Task: estimate the PBEsol+DMFT result for Fe2HfB2 (space group #139) (+1.5% biaxial strain in the (001) plane, other dimensions held).
Answer: Sommerfeld coefficient 29.615 mJ/(mol K²)

Task: estimate the r2SCAN+U result for MoGdSr2O6 (space group #14).
Answer: heat capacity Cv at 50 K 43 J/(mol K), heat capacity Cv at 100 K 104 J/(mol K), heat capacity Cv at 200 K 175 J/(mol K), heat capacity Cv at 298 K 206 J/(mol K), heat capacity Cv at 600 K 237 J/(mol K) and heat capacity Cv at 1000 K 245 J/(mol K)

Q: What does DFT-r2SCAN give for TmPtGe2 (space group Immm) (remark: 4f levels left out)?
A: The energy above hull (E_hull) is 38 meV per atom, the density of states at the Fermi energy is 0.26 per eV per atom, the band value of the electronic specific heat coefficient is 2.48 mJ/(mol K²), the calculated density is 11.2 g/cm^3 and the DFT+SOC formation energy is -0.879 eV per atom.

Q: What does r2SCAN+rVV10, harmonic give for Ga2GeBr8 (space group C2/m)?
A: The r2SCAN first phonon gap ω_top/ω_bottom (no gap = 1) is 1.11, the DFT-r2SCAN zero point energy is 21.9 meV per atom and the vibrational contribution to the entropy at 298 K using the r²SCAN functional is 509 J/(mol K).